Within r²SCAN, RuIrZnGe (F-43m) is found to have an absorption of a small sphere in water (400 to 700 nm) of 14 μm²/μm³ and an absorption of a small sphere in water (700 to 1350 nm) of 11 μm²/μm³.

Gd3Rh2Ag (P4/mmm) was studied in r²SCAN, where its absorption of a small sphere in water (400 to 700 nm) equals 20 μm²/μm³ and its absorption of a small sphere in water (700 to 1350 nm) equals 6.9 μm²/μm³.

Within r²SCAN, ScHfCu4 (P4/mmm) is found to have an absorption of a small sphere in water (400 to 700 nm) of 14 μm²/μm³ and an absorption of a small sphere in water (700 to 1350 nm) of 5.6 μm²/μm³.

Ba2PdAg3In4 (P-4m2, #115) was studied in r²SCAN, where its absorption of a small sphere in water (400 to 700 nm) equals 33 μm²/μm³ and its absorption of a small sphere in water (700 to 1350 nm) equals 4.4 μm²/μm³.

V5Si (Cmmm) was studied in r²SCAN, where its absorption of a small sphere in water (400 to 700 nm) equals 9.6 μm²/μm³ and its absorption of a small sphere in water (700 to 1350 nm) equals 4.7 μm²/μm³.

La2Ir3GaGe4 (P-4m2) was studied in r²SCAN, where its absorption of a small sphere in water (400 to 700 nm) equals 19 μm²/μm³ and its absorption of a small sphere in water (700 to 1350 nm) equals 5.7 μm²/μm³.

Within r²SCAN, ScGa2Ge (P4/mmm, #123) is found to have an absorption of a small sphere in water (400 to 700 nm) of 10 μm²/μm³ and an absorption of a small sphere in water (700 to 1350 nm) of 3.0 μm²/μm³.

Within r²SCAN, Th3Pt4Al4 (Immm) is found to have an absorption of a small sphere in water (400 to 700 nm) of 14 μm²/μm³ and an absorption of a small sphere in water (700 to 1350 nm) of 6.3 μm²/μm³.

Within r2SCAN+rVV10, KAuTe (P63/mmc, #194) is found to have an absorption of a small sphere in water (400 to 700 nm) of 6.1 μm²/μm³ and an absorption of a small sphere in water (700 to 1350 nm) of 4.8 μm²/μm³.

Within r²SCAN, ZrRhAuZn (I-4m2, #119) is found to have an absorption of a small sphere in water (400 to 700 nm) of 11 μm²/μm³ and an absorption of a small sphere in water (700 to 1350 nm) of 3.8 μm²/μm³.

YPdPtIn (P-6m2, #187) was studied in r²SCAN, where its absorption of a small sphere in water (400 to 700 nm) equals 25 μm²/μm³ and its absorption of a small sphere in water (700 to 1350 nm) equals 5.6 μm²/μm³.

Within r²SCAN, TiPt4Zn2Ga (P4/mmm, #123) is found to have an absorption of a small sphere in water (400 to 700 nm) of 12 μm²/μm³ and an absorption of a small sphere in water (700 to 1350 nm) of 5.8 μm²/μm³.

beta-YAl3 (R-3m, #166) was studied in r²SCAN, where its absorption of a small sphere in water (400 to 700 nm) equals 10 μm²/μm³ and its absorption of a small sphere in water (700 to 1350 nm) equals 4.1 μm²/μm³.

Within r²SCAN, LaNi2AsN (Cmcm, #63) is found to have an absorption of a small sphere in water (400 to 700 nm) of 22 μm²/μm³ and an absorption of a small sphere in water (700 to 1350 nm) of 8.1 μm²/μm³.

Within r²SCAN, LaAu4Al8Si (I4/mmm) is found to have an absorption of a small sphere in water (400 to 700 nm) of 14 μm²/μm³ and an absorption of a small sphere in water (700 to 1350 nm) of 8.3 μm²/μm³.

Within r²SCAN, CaRhPdIn (F-43m, #216) is found to have an absorption of a small sphere in water (400 to 700 nm) of 23 μm²/μm³ and an absorption of a small sphere in water (700 to 1350 nm) of 6.9 μm²/μm³.

V2W2Mo3 (C2/m, #12) was studied in r²SCAN, where its absorption of a small sphere in water (400 to 700 nm) equals 10 μm²/μm³ and its absorption of a small sphere in water (700 to 1350 nm) equals 3.8 μm²/μm³.

Co7Ru (Fm-3m, #225) was studied in r²SCAN, where its absorption of a small sphere in water (400 to 700 nm) equals 12 μm²/μm³ and its absorption of a small sphere in water (700 to 1350 nm) equals 3.7 μm²/μm³.

Mg4Pd2In3 (C2/m, #12) was studied in r²SCAN, where its absorption of a small sphere in water (400 to 700 nm) equals 15 μm²/μm³ and its absorption of a small sphere in water (700 to 1350 nm) equals 4.0 μm²/μm³.

C15 PrPt2 was studied in r²SCAN, where its absorption of a small sphere in water (400 to 700 nm) equals 13 μm²/μm³ and its absorption of a small sphere in water (700 to 1350 nm) equals 4.1 μm²/μm³.

Ca2Cu5Ga5 (Pmmm) was studied in r²SCAN, where its absorption of a small sphere in water (400 to 700 nm) equals 18 μm²/μm³ and its absorption of a small sphere in water (700 to 1350 nm) equals 4.8 μm²/μm³.

Hf2PdP2 (P63/mmc, #194) was studied in r²SCAN, where its absorption of a small sphere in water (400 to 700 nm) equals 14 μm²/μm³ and its absorption of a small sphere in water (700 to 1350 nm) equals 4.7 μm²/μm³.

Within r²SCAN, BaOsO3 (Pm-3m, #221) is found to have an absorption of a small sphere in water (400 to 700 nm) of 14 μm²/μm³ and an absorption of a small sphere in water (700 to 1350 nm) of 21 μm²/μm³.

Within r²SCAN, TiCuAuGa (F-43m) is found to have an absorption of a small sphere in water (400 to 700 nm) of 14 μm²/μm³ and an absorption of a small sphere in water (700 to 1350 nm) of 5.8 μm²/μm³.